Calculated properties

## Ta2Mn (Cmcm, #63)
DFT-r2SCAN results
ΔE_hull: 59 meV per atom
atomisation energy per atom: 6.41 eV per atom
DOS(E_F): 0.42 per eV per atom
Sommerfeld constant without mass enhancement: 2.94 mJ/(mol K²)
ρ: 14.93 g cm⁻³
SOC-corrected formation energy: -0.042 eV per atom

## Ti6Mn5Ru (Immm, #71)
DFT-r2SCAN results
ΔE_hull: 3 meV per atom
atomisation energy per atom: 4.46 eV per atom
DOS(E_F): 0.78 per eV per atom
Sommerfeld constant without mass enhancement: 22.0 mJ/(mol K²)
ρ: 6.57 g cm⁻³

## BaAg3Ga2 (P6/mmm, #191)
DFT-r2SCAN results
ΔE_hull: 89 meV per atom
atomisation energy per atom: 2.93 eV per atom
DOS(E_F): 0.63 per eV per atom
Sommerfeld constant without mass enhancement: 8.94 mJ/(mol K²)
ρ: 7.53 g cm⁻³

## ZrCoP (P2_1/m, #11)
DFT-r2SCAN results
ΔE_hull: 39 meV per atom
atomisation energy per atom: 5.70 eV per atom
DOS(E_F): 0.35 per eV per atom
Sommerfeld constant without mass enhancement: 2.49 mJ/(mol K²)
ρ: 7.26 g cm⁻³

## YNi5As2 (Immm, #71)
DFT-r2SCAN results
ΔE_hull: 66 meV per atom
atomisation energy per atom: 4.65 eV per atom
DOS(E_F): 0.69 per eV per atom
Sommerfeld constant without mass enhancement: 12.96 mJ/(mol K²)
ρ: 7.97 g cm⁻³

## YAlSi2 (P-3m1, #164)
DFT-r2SCAN results
ΔE_hull: 13 meV per atom
atomisation energy per atom: 4.75 eV per atom
DOS(E_F): 0.26 per eV per atom
Sommerfeld constant without mass enhancement: 2.48 mJ/(mol K²)
ρ: 3.63 g cm⁻³

## Am2TiO3 (Immm)
r²SCAN+U results
ΔE_hull: 38 meV per atom
DOS(E_F): 0.25 per eV per atom
Sommerfeld constant without mass enhancement: 3.48 mJ/(mol K²)
ρ: 10.92 g cm⁻³
SOC-corrected formation energy: -2.790 eV per atom

## Sb2AsP (Pm, #6)
r²SCAN+rVV10 results
ΔE_hull: 48 meV per atom
atomisation energy per atom: 3.01 eV per atom
DOS(E_F): 0.09 per eV per atom
Sommerfeld constant without mass enhancement: 0.80 mJ/(mol K²)
ρ: 5.88 g cm⁻³
SOC-corrected formation energy: 0.046 eV per atom